Calculated properties

r2SCAN run on MoMnSb (F-43m) finished: shear modulus = 62.0 GPa, Young's modulus = 164 GPa, Poisson ratio = 0.32, density = 8.92 g/cm³, hydrostatic bulk modulus = 154 GPa
AFQMC on cohesion (with the RPA's size correction) run on monoclinic RbLiCdO₂ (C2/m) finished: cohesive energy by AFQMC = 3.30 eV per atom, share of the cohesive energy that comes from correlation = 47 %
r2SCAN+D3(BJ) run on tetragonal HfMoGa₆ (P4/mmm), point defect Ta_{Hf}, 1-in-4 replacement finished: substitution energy = 0.90 eV
PBEsol run on monoclinic In₅GaAl₂Sb₈ (Cm), under biaxial strain of +1% in the (001) plane finished: lattice constant a = 12.96 Å, lattice constant b = 10.81 Å, lattice constant c = 6.679 Å, density = 6.758 g/cm³, mean distance to the nearest neighbour = 2.919 Å, shortest distance from Ga to its first shell of neighbours = 2.895 Å
r2SCAN run on hexagonal Gd₃NiAlS₇ (P6₃), 155Gd Mössbauer spectrum finished: isomer shift against a source in SmPd3 (Gd) = 0.57 mm/s, quadrupole coupling (Gd) = -5.13 mm/s, field gradient Vzz (Gd) = -11.6 ×10²¹ V/m², field gradient's asymmetry (Gd) = 0.36
r2SCAN+rVV10 run on tetragonal CuAu₂AlTe₄ (I4̄2m) finished: nearest neighbours (Cu–Te) = 2.53 Å, nearest neighbours (Al–Te) = 2.63 Å, nearest neighbours (Au–Te) = 2.69 Å
r2SCAN run on trigonal BaSrAu₂P₂ (P3̄m1) finished: interband ε2 (3 eV) = 10, interband ε2 (5 eV) = 7.4
r2SCAN run on monoclinic CaAu₁₁Sn (C2/m) finished: unscreened plasma energy of free electrons = 5.12 eV, least unscreened plasma energy over polarisations = 4.61 eV, plasmonic quality −ε1/ε2 at 633 nm = 1.2, sunlight absorbed by an opaque piece = 28 %, daylight through a 10 nm film = 36 %, width of hyperbolic range = 0.00 eV
r2SCAN run on orthorhombic V₂TiMoS₈ (Pmm2) finished: calculated band gap = 0.00 eV
HSE06 run on triclinic Ge₃Si₁₃ (P1), point defect Va_{Ge}, on the 1a site, fractional coordinates 0.5, 0.82, 0.06 (remark: further charges may be stable) finished: transition level above valence band (+1/0) = 0.21 eV, transition level below conduction band (+1/0) = 0.89 eV, transition level above valence band (0/-1) = 0.72 eV, transition level below conduction band (0/-1) = 0.38 eV, transition level above valence band (-1/-2) = 1.08 eV, transition level below conduction band (-1/-2) = 0.02 eV
r2SCAN run on orthorhombic Mg₄AgIn₂ (Cmmm) finished: absorption of a small sphere in water (400 to 700 nm) = 9.3 μm²/μm³, absorption of a small sphere in water (700 to 1350 nm) = 3.5 μm²/μm³
r2SCAN run on cubic MnPtCuZn (F4̄3m) finished: states at Fermi level with spin-orbit coupling = 0.28 per eV per atom, cohesive energy with spin-orbit coupling = 3.79 eV/atom
r2SCAN run on Ag5PSe6 (C2/m) finished: mean Bader charge (Ag) = 0.40 e, mean Bader charge (P) = 0.46 e, mean Bader charge (Se) = -0.41 e
r2SCAN run on Mg3CdSTe3 (R3m), on the lattice of Mg3ZnSTe3 (remark: without LO-TO splitting) finished: highest zone-center phonon frequency = 330 cm-1
r2SCAN run on monoclinic NaClF₆ (C2/m) finished: r2SCAN gap without the coupling = 3.22 eV
r2SCAN run on monoclinic Ti₂CoGe₂ (C2/m) (remark: metallic, and in good metals electrons carry most of the heat) finished: bulk over shear modulus = 2.22, longitudinal sound speed = 6.08 km/s, transverse sound speed = 3.22 km/s, mean sound speed = 3.60 km/s, Debye temperature = 438 K, minimum lattice thermal conductivity = 1.2 W/(m K)